First-principles data

At the PBEsol level, a Mn dopant on a Ni site (Mn<sub>Ni</sub>) in η-carbide-type Ni<sub>2</sub>Ti<sub>4</sub>O (1 in 8) shows a substitution energy of 0.44 eV.
At the HSE06 level, a Se dopant on a Cl site (Se<sub>Cl</sub>) (site 2 of 2) in nickelous chloride [P6<sub>3</sub>mc] (1 in 16) (remark: doubtful: it includes the strain energy of another functional's geometry) shows a substitution energy of 2.58 eV.
According to r2SCAN+rVV10, a Fe dopant on a Si site (Fe<sub>Si</sub>) (site 1 of 2) in keatite (silicon(IV) oxide) [P4<sub>3</sub>2<sub>1</sub>2] (1 in 12) (remark: doubtful: it relaxed to a cell whose proportions differ from the given one's by over 8%) has a substitution energy of 6.49 eV.
According to PBEsol, a Ge dopant on a Pb site (Ge<sub>Pb</sub>) (8-fold site) in orthorhombic lead(II) zirconate (1 in 8) has a substitution energy of 0.29 eV.